VW3Ge4Si4 [Imm2] by revTPSS → unit cell volume (Z = 2) 333.3 Å³